Simulation summary

| Crystal | Space group | System | Theory | Remark | Formation energy [eV] |
|---|---|---|---|---|---|
| tetragonal Ba$_{3}$Ga$_{2}$ | P4/mbm | V$_{\mathrm{Ba}}^{0}$ center (4-fold site), Ba-rich limit, 30-atom supercell | PBEsol | - | 1.2 |
| tetragonal Mg$_{14}$CdZnO$_{16}$ | P4/mmm | V$_{\mathrm{Cd}}^{0}$ center, in the cadmium-rich limit | r²SCAN | - | 2.9 |
| tetragonal ZrIr$_{2}$Cu | P4/mmm | C$_{\mathrm{i}}^{0}$ center, 32-atom supercell, referenced to the pure elements | HSE06 | doubtful: it includes the strain energy of another functional's geometry | -0.6 |
| orthorhombic CaNiGe$_{2}$ | Cmcm | V$_{\mathrm{Ca}}^{0}$ center, in the calcium-rich limit | r²SCAN | - | 3.5 |
| hexagonal Hf$_{2}$AsP | P6$_{3}$/mmc | V$_{\mathrm{As}}^{0}$ center, 32-atom supercell, referenced to the pure elements | PBEsol | - | 3.9 |
| hexagonal Sc$_{2}$CrFe$_{3}$ | P6$_{3}$/mmc | V$_{\mathrm{Fe}}^{0}$ center, in the iron-rich limit | r²SCAN | - | 2.2 |
| monoclinic Sn$_{3}$GeO$_{8}$ | Cm | V$_{\mathrm{O}}^{0}$ center (site 5 of 8), 36-atom supercell, referenced to the pure elements | LDA | doubtful: it includes the strain energy of another functional's geometry | 3.8 |
| Ag3NbSe2Te2 | Cmm2 | neutral Nb-on-Te antisite, 32-atom cell, from the pure elements | r²SCAN | - | 5.3 |
| monoclinic BaCrF$_{6}$ | C2/m | V$_{\mathrm{Cr}}^{0}$ center, in the chromium-rich limit | r2SCAN+U | - | 15.6 |
| rhombohedral Ti$_{4}$Pt$_{4}$GeSi$_{3}$ | R3m | V$_{\mathrm{Ti}}^{0}$ center (site 1 of 4), 36-atom supercell, referenced to the pure elements | r2SCAN+rVV10 | doubtful: it includes the strain energy of another functional's geometry | 4.7 |
| hexagonal Zr$_{5}$Al$_{3}$C | P6$_{3}$/mcm | V$_{\mathrm{Al}}^{0}$ center, in the aluminum-rich limit | r²SCAN | - | 2.4 |
| VMo2TaS8 | Pmm2 | neutral Mo vacancy (site 2 of 2), 24-atom cell, from the pure elements | r2SCAN+rVV10 | doubtful: it includes the strain energy of another functional's geometry | 5.0 |
| tetragonal Ta$_{2}$Pt$_{9}$Ag | P4/mmm | V$_{\mathrm{Pt}}^{0}$ center (site 1 of 4), 24-atom supercell, referenced to the pure elements | SCAN+rVV10 | doubtful: it includes the strain energy of another functional's geometry | 1.6 |
| Pt5GaAs | P4/mmm | neutral Pt-on-As antisite, 28-atom cell, from the pure elements | r²SCAN | - | 2.0 |
| Ba2Mo3As3 | P-6m2 | neutral As vacancy, site 3j at 0.49 0.51 0, As-rich | r²SCAN | - | 3.4 |
| orthorhombic Y$_{5}$Ni$_{2}$As | Fmmm | Y$_{\mathrm{i}}^{0}$ center, 32-atom supercell, referenced to the pure elements | optPBE-vdW | doubtful: it includes the strain energy of another functional's geometry | 3.5 |
| rhombohedral FrIBrCl | R3m | Cl$_{\mathrm{i}}^{0}$ center, 32-atom supercell, referenced to the pure elements | r²SCAN | - | 0.9 |
| hexagonal Sc$_{4}$GaC$_{2}$Bi | P$\bar{6}$m2 | V$_{\mathrm{Sc}}^{0}$ center (site 1 of 2), 32-atom supercell, referenced to the pure elements | WC | doubtful: it includes the strain energy of another functional's geometry | 4.9 |
| trigonal Ti$_{6}$Sn$_{2}$O | P$\bar{3}$m1 | O$_{\mathrm{i}}^{0}$ center, 27-atom supercell, referenced to the pure elements | r2SCAN+rVV10 | - | -3.4 |
| monoclinic Ga$_{2}$AlAs$_{2}$Sb | Pm | V$_{\mathrm{Ga}}^{0}$ center (site 4 of 4), 24-atom supercell, referenced to the pure elements | SCAN+rVV10 | doubtful: it includes the strain energy of another functional's geometry | 2.4 |
| triclinic Li$_{12}$Al$_{13}$O$_{26}$ | P$\bar{1}$ | V$_{\mathrm{O}}^{0}$ center, in the oxygen-rich limit | r²SCAN | - | 0.2 |
| YGaAl2N4 | Pm | neutral N vacancy (next to 3 Al), 32-atom cell, from the pure elements | HSE06 | - | 4.6 |
| L10 AgSbTe$_{2}$ | - | V$_{\mathrm{Te}}^{0}$ center, in the tellurium-rich limit | r2SCAN+rVV10 | - | 0.7 |
| orthorhombic CaPdSn | Pnma | V$_{\mathrm{Sn}}^{0}$ center, in the tin-rich limit | r²SCAN | - | 2.2 |
| tetragonal Ti$_{4}$TaGe$_{3}$ | I4/mcm | V$_{\mathrm{Ta}}^{0}$ center, 32-atom supercell, referenced to the pure elements | BEEF-vdW | doubtful: it includes the strain energy of another functional's geometry | 1.7 |
| orthorhombic Ca$_{3}$InN$_{3}$ | Cmcm | N$_{\mathrm{i}}^{0}$ center, 28-atom supercell, referenced to the pure elements | r²SCAN | - | 1.0 |
| tetragonal ScTi$_{2}$Pt$_{9}$ | P4/mmm | B$_{\mathrm{i}}^{0}$ center, 24-atom supercell, referenced to the pure elements | PBEsol | - | 1.1 |
| triclinic La$_{6}$Ge$_{2}$AsTe$_{3}$ | P$\bar{1}$ | Ge$_{\mathrm{i}}^{0}$ center, 36-atom supercell, referenced to the pure elements | r²SCAN | - | 1.7 |
| tetragonal SrMg$_{6}$Sn$_{2}$ | P4/mmm | V$_{\mathrm{Mg}}^{0}$ center (site 3 of 3), 36-atom supercell, referenced to the pure elements | r2SCAN+SOC | doubtful: it includes the strain energy of another functional's geometry | 0.9 |
| monoclinic Sc$_{6}$Sb$_{2}$As$_{3}$Te | C2/m | V$_{\mathrm{Sc}}^{0}$ center (next to 3 As, 1 Sb and 2 Te), 36-atom supercell, referenced to the pure elements | r²SCAN | - | 3.1 |
| rhombohedral Ba$_{3}$(PO$_{4}$)$_{2}$ | R$\bar{3}$m | V$_{\mathrm{Ba}}^{0}$ center, in the barium-rich limit | r²SCAN | - | 9.8 |
| tetragonal K$_{2}$UO$_{4}$ | I4/mmm | V$_{\mathrm{K}}^{0}$ center, 35-atom supercell, referenced to the pure elements | PBEsol | - | 3.8 |